C5N4 (space group R3c), +3% biaxial strain in the (11-20) plane / PBEsol+D3(BJ) / calculated E_g^dir: 6.062 eV
Rb4Au4Se2TeS (space group Imm2), at 6 GPa / HSE / calculated E_g^dir: 3.027 eV
BaCaPtO3 (space group C2/m), on the lattice of BaSrPtO3 / HSE / calculated E_g^dir: 2.267 eV
MgZnSeS (space group P1), on the lattice of MgCdSeS / r2SCAN+rVV10 / calculated E_g^dir: 1.932 eV
Cd4HgSe5 (space group I-4m2) / HSE / calculated E_g^dir: 1.097 eV
zincblende MgSe, -1.6% biaxial strain in the (001) plane / GGA-PBEsol / calculated E_g^dir: 2.516 eV [experiment: unstrained MgSe (zinc blende, F-43m): band gap 4.05 eV (300 K)]
GeSi5N8 (space group F-43m), at 4 GPa / HSE / calculated E_g^dir: 4.970 eV
PbZrO3 (space group Amm2) / GW (G0W0@HSE06) / calculated E_g^dir: 4.303 eV
InGaSb2O8 (space group P-1) / r²SCAN / calculated E_g^dir: 1.749 eV
ZnGa2S2TeSe (space group P1), +1.6% uniaxial strain along [001], other dimensions held / PBEsol+D3(BJ) / calculated E_g^dir: 1.429 eV
W2Mo2SeTe7 (space group P3m1), +1% uniaxial strain along [1-100] / evGW0@PBEsol / calculated E_g^dir: 0.935 eV
KCuCl2, (11-20) slab, about 10 Å thick (on the ordered crystal's own axes), with Cs for the outermost K / HSE / calculated E_g^dir: 4.792 eV
Mg4Sn3S7 (space group Imm2), at 0.5 GPa / GW (G0W0@r2SCAN) / calculated E_g^dir: 1.112 eV
MgB4 (space group Pnma), -1.2% biaxial strain in the (100) plane / M06-HF / calculated E_g^dir: 4.740 eV
NaLi3Sr2S4 (space group Cm) / GGA-PBEsol / calculated E_g^dir: 3.329 eV
Zn4SeTe2S (space group Cm), +1.6% uniaxial strain along [001] / HSE / calculated E_g^dir: 1.762 eV / directionally averaged hole effective mass (harmonic mean): 0.341 m0 / total energy per atom referenced to zero strain: 1.326 meV atom⁻¹ / uniaxial stress (tension positive): 1.142 GPa